hybrid DFT (HSE06) gives the (100) surface of PtIn5 (P21/m) (4.2 Å film) a work function φ of 3.71 eV. DFT (r2SCAN) predicts that Ag1 La2 Ru1 (P2/m) has a La 5d orbital occupancy per atom of 2.2, an occupied La 5d band centre relative to E$_F$ of -2.08 eV, a La 4f orbital occupancy per atom of 0.2, an occupied La 4f band centre relative to E$_F$ of -1.67 eV, a Ru 4d orbital occupancy per atom of 7.4 and an occupied Ru 4d band centre relative to E$_F$ of -1.92 eV. DFT (r2SCAN) predicts that Cu5 Y1 (F$\bar{4}$3m) has an E$_f$ of -0.17 eV atom⁻¹. SevenNet-l3i5 (machine-learned potential) predicts that O4 Sr1 (C2/c) has a bulk elastic modulus of 53 GPa. DFT (r2SCAN) predicts that Mo1 N6 W2 (C222) (1.5 GPa) (remark: doubtful) has an orientationally averaged electronic relative permittivity ε$_r$,∞ of 10.08 and a static refractive index n(0) averaged over directions of 3.174. hybrid DFT (HSE06) gives Cd5ZnS4TeSe (Pm) a calculated energy band gap of 1.26 eV. DFT (r2SCAN) predicts that Al3 Mn1 Sc2 (P6$_3$/mmc) has an average QTAIM charge of Sc of 1.39 e, an average QTAIM charge of Mn of -1.13 e and an average QTAIM charge of Al of -0.55 e. DFT (r2SCAN) gives Co2 Ga5 Sr1 (Immm) an E$_f$ of -0.29 eV atom⁻¹. DFT (r2SCAN) gives the (111) surface plane of PbBi$_{12}$O$_{20}$ sillenite (remark: may be polar) a surface energy σ of 0.58 J/m2. DFT (r2SCAN) gives Mn1 Ni2 Ta1 (P4/mmm) an imaginary part of the interband dielectric function at 0.5 eV of 25, an imaginary part of the interband dielectric function at 0.75 eV of 29, an imaginary part of the interband dielectric function at 1 eV of 30, an imaginary part of the interband dielectric function at 1.25 eV of 33, an imaginary part of the interband dielectric function at 1.5 eV of 36 and an imaginary part of the interband dielectric function at 2 eV of 29. r²SCAN with HSE06 band edges gives ZrSi on Ga2AsP(001) (remark: this method failed a lab check: a barrier's change between two contacts on one III–V crystal; this method failed a lab check: a barrier's change between two nitrides or other such compounds on Si or Ge) an E$_c$ − E$_F$ at the interface of 0.93 eV and an E$_F$ − E$_v$ at the interface of 0.88 eV. vdW-DF2 gives In5 Ni2 Zr1 (I4/mmm) (+1% equibiaxial strain in (001)) an atomic volume of 21.5 A^3/atom. DFT (r2SCAN) gives B6 Cr1 Mn2 (Immm) (remark: metallic, and in good metals electrons carry most of the heat) a B/G of 1.34, a speed of longitudinal sound waves of 10.7 km s⁻¹, a shear wave velocity of 6.57 km s⁻¹, an average elastic wave velocity v$_m$ of 7.25 km s⁻¹, a Θ$_D$ of 1111 K and an amorphous limit of the lattice thermal conductivity of 3.5 W m⁻¹ K⁻¹. DFT (r2SCAN) predicts that Al3 Cu4 Ga1 La2 (P$\bar{4}$m2) has a La-5d N(E$_F$) per eV per La atom of 1.33, a La-4f N(E$_F$) per eV per La atom of 0.086, a Cu-3d N(E$_F$) per eV per Cu atom of 0.15, a Ga-4s N(E$_F$) per eV per Ga atom of 0.036, a Ga-4p N(E$_F$) per eV per Ga atom of 0.50 and an Al-3p N(E$_F$) per eV per Al atom of 0.70. DFT (r2SCAN) predicts that the (105) surface of Mg2PdCd2 (I4/mmm) has a surface energy σ of 0.85 J/m2. DFT (r2SCAN) predicts that Ag1 C1 Pt1 (P$\bar{3}$m1) has an E$_f$ of 0.31 eV atom⁻¹. DFT (r2SCAN) gives Mg3PdGa (Pmmn) a Pd 4d orbital occupancy per atom of 9.6, an occupied Pd 4d band centre relative to E$_F$ of -3.47 eV, a Ga 4s orbital occupancy per atom of 1.6, an occupied Ga 4s band centre relative to E$_F$ of -6.58 eV, a Ga 4p orbital occupancy per atom of 3.5 and an occupied Ga 4p band centre relative to E$_F$ of -2.45 eV. hybrid DFT (HSE06) gives As1 Ga1 In3 P3 (Cm) (+2.4% equibiaxial strain in (001)) a maximum distance from In to its first-shell neighbors of 2.652 Å and a relative change in the (001) interplanar spacing of -1.948 %. r²SCAN+rVV10 predicts that Pd2 Te3 (Cmcm) has a CB effective mass m$_n$* within the layers of 0.59 m_0, a density-of-states mass of conduction electrons of 0.49 m_0, an effective density of states at the conduction band edge at 300 K of 8.5e+18 per cm³, an energy separation between the two lowest conduction bands of 1.18 eV, a hole effective mass of 0.85 m_0 and a hole mass m$_h$ along the layers of 0.81 m_0. r²SCAN+U gives Mn1 Nd2 O6 Zn1 (C2/m) a shortest Mn–O bond length of 1.89 Å, a shortest Zn–O bond length of 2.04 Å and a shortest Nd–O bond length of 2.35 Å. r²SCAN+U shifted to the HSE06 gap predicts that Ag1 Au1 F6 Ni1 (P$\bar{3}$1c) has a calculated onset–gap separation (E$_{onset}$ − E$_{gap}$) of 0.00 eV, a direct-transition absorption onset at α = 10 × 10⁴ cm⁻¹ of 1.66 eV, a direct optical absorption coefficient α at λ = 589 nm of 53 per μm and a η$_{max}$ of an ideal 0.5 μm thick solar cell (direct transitions only) of 30.2 %. DFT (r2SCAN) gives HfTi2Ni4As4 (Pm) a bulk resistivity times mean free path along the axis where the product is largest of 102 ×10⁻¹⁶ Ω m². DFT (PBEsol) predicts that CuAu-ordered GaAlN$_2$ (P$\bar{4}$m2) (6 GPa) has a lowest ω$_{opt}$(Γ) (< 0 if imaginary) of 252.6 cm^-1, an average lattice thermal conductivity at 300 K of 158.7 W m⁻¹ K⁻¹, a κ$_L$ perpendicular to c at 300 K of 173.9 W m⁻¹ K⁻¹, a κ$_L$,c(300 K) of 128.1 W m⁻¹ K⁻¹ and a direction-averaged lattice contribution to the thermal conductivity at 300 K with every element isotopically pure of 172.0 W m⁻¹ K⁻¹. DFT (r2SCAN) predicts that Au6 Ga1 Si1 (P$\bar{1}$) has an electronic density of states N(E$_F$) with SO coupling of 0.34 per eV per atom. DFT (r2SCAN) gives the $\mathrm{N_{O}}$–$\mathrm{Y_{Zr}}$ pair in zircon (ZrSiO$_4$) a lowest total energy found for defects 4.06 Å apart minus that of the nearest pair in the -2 charge state of -0.44 eV, a lowest total energy found for defects 4.25 Å apart minus that of the nearest pair in the -2 charge state of -0.40 eV, a lowest total energy found for defects 4.37 Å apart minus that of the nearest pair in the -2 charge state of -0.46 eV, a lowest total energy found for defects 4.55 Å apart minus that of the nearest pair in the -2 charge state of -0.32 eV and a lowest total energy found for defects 4.91 Å apart minus that of the nearest pair in the -2 charge state of -0.41 eV. r²SCAN+rVV10 gives P6$_3$/mmc Cd(10$\bar{1}$0) deposited on Pm$\bar{3}$m KTaO$_3$(110) (remark: this method failed a lab check: work of separation) a work of separation of 0.629 J/m2. r²SCAN+rVV10 gives Ba5 H1 P3 (P6$_3$/mcm) a density-of-states mass of conduction electrons of 0.89 m_0, an effective density of states at the conduction band edge at 300 K of 2.1e+19 per cm³, an energy separation between the two lowest conduction bands of 0.00 eV, a hole effective mass of 0.36 m_0, a valence-band density-of-states effective mass of 0.36 m_0 and a VB effective density of states at 300 K of 5.5e+18 per cm³. r²SCAN shifted to the HSE06 gap predicts that Ba1 Fr2 Nb2 O7 (C2/m) has a refractive index (589 nm, nearly ⊥ bc plane) of 2.06, a b-axis refractive index at 589 nm of 2.11 and a n (λ = 589 nm, E at 9° to c) of 2.17. DFT (r2SCAN) gives O6 Ru1 Sr2 Yb1 (P2$_1$/c) a principal component of the electric field gradient at the strontium site of -4.09 ×10²¹ V/m², a η$_Q$(Sr) of 0.58, a Sr quadrupolar coupling magnitude of 30.2 MHz, a frequency of the uppermost Sr NQR line of 4.89 MHz, a principal component of the electric field gradient at the ruthenium site of 0.65 ×10²¹ V/m² and a η$_Q$(Ru) of 0.29. r²SCAN with spin–orbit coupling gives Fe1 Ni2 W1 (I4/mmm) an orbital moment of Fe for c-axis magnetisation of 0.094 Bohr magnetons, an orbital moment of Ni for c-axis magnetisation of 0.011 Bohr magnetons and an orbital moment of Fe for a-axis magnetisation of 0.039 Bohr magnetons. DFT (r2SCAN) predicts that Au2 Ba6 Pd1 Rh1 (R3) has a stiffness coefficient c$_{11}$ of 33.0 GPa, a stiffness coefficient c$_{12}$ of 18.2 GPa, a stiffness coefficient c$_{13}$ of 17.5 GPa, a stiffness coefficient c$_{33}$ of 33.8 GPa, a stiffness coefficient c$_{44}$ of 11.0 GPa and a stiffness coefficient c$_{14}$ of -0.6 GPa. r²SCAN+rVV10 predicts that La6SnSe5 (C2/m) has a CIE L* of 60, a CIELAB a* (+ red, − green) of 4, a CIELAB yellow-blue coordinate b* of 3 and a colour coordinate C* (CIELAB) of 5.